DFT results

Within LDA, Ni4BiSn2Sb in I4/mmm (remark: doubtful: it includes the strain energy of another functional's geometry) is found to have a formation energy of 0.23 eV per atom.